Simulation summary

formula, symmetry, method, volume [Å³/atom]
Nb4V2C3S3, "C2/c, No. 15", r2SCAN meta-GGA, 13.1